Calculated properties

CaYAu2Ge2 (#164) by SG4 -> E_form -0.78 eV atom⁻¹
C7H7NO6Sr (P-1) by DFT-r2SCAN -> r2SCAN band gap before spin-orbit correction 3.68 eV
Co2(TeO3)F2 (Pnma) by r2SCAN+U -> E(VB) − E(VB−1) in the spin channel of the valence-band maximum 0.00 eV
FrCs3Pt2H4 (#38) by DFT-r2SCAN -> highest Γ-point phonon frequency of the simulation cell 1985 cm⁻¹, mixing energy relative to Fr2PtH2 and Cs2PtH2 in the I4/mmm structure 0.593 meV/atom
CrNi9Al2 (P4/mmm) by DFT-r2SCAN -> E_form -0.28 eV atom⁻¹
Mo0.25W0.75Te2/MoSTe vdW heterojunction by r2SCAN+rVV10 -> interlayer adhesion energy 17.52 meV/Å², vertical distance between the layers 3.943 Å, interface dipole Δ 0.034 eV
NiCo3O8 (#166) by r2SCAN+U+rVV10 -> E_form -0.77 eV atom⁻¹
Sn6P2Se3S (#12) by r2SCAN+rVV10 -> Bader volume averaged over Sn sites 21.7 Å3, Bader volume averaged over P sites 24.8 Å3, Bader volume averaged over Se sites 28.4 Å3, Bader volume averaged over S sites 25.6 Å3
HfV(PO4)3 (#161) by DFT-r2SCAN -> electron effective mass m* 5.10 m0
Ba3GaSb3 (Pnma) by r2SCAN+rVV10 -> principal EFG component V_zz at the Ga site -3.02 ×10²¹ V/m², asymmetry parameter of the electric field gradient at Ga 0.65, abs(C_Q) for Ga 12.5 MHz, highest Ga NQR frequency 6.67 MHz
Ta4MoW3N4 (I4mm) by PET-OMat-S (machine-learned potential) -> volume 12.6 Å³ per atom
LaCo2Al2B (#123) by r2SCAN + spin-orbit coupling -> cobalt orbital moment m_orb for S ∥ c 0.021 Bohr magnetons, boron orbital moment m_orb for S ∥ c -0.003 Bohr magnetons, orbital contribution to the Co magnetic moment with spins oriented along the a axis 0.028 Bohr magnetons, orbital contribution to the B magnetic moment with spins oriented along the a axis 0.001 Bohr magnetons
Mo4Fe2Si5 (#72) by DFT-r2SCAN -> average net Bader charge per Mo atom 0.31 e, average net Bader charge per Fe atom 0.10 e, average net Bader charge per Si atom -0.29 e
LaMgSiH (#129) by DFT-r2SCAN -> CIELAB lightness L* 77, CIE a* 2, CIELAB b* -3, chroma (C*_ab) 3
ZrPdPt2 (P4/mmm) by DFT-r2SCAN -> elastic stiffness constant C11 331 GPa, elastic stiffness constant C12 160 GPa, elastic stiffness constant C13 172 GPa, elastic stiffness constant C33 338 GPa, elastic stiffness constant C44 125 GPa, elastic stiffness constant C66 114 GPa
MnFeSi2 (#225) by DFT-r2SCAN -> minimum Fe–Si interatomic distance 2.38 Å, minimum Mn–Si interatomic distance 2.38 Å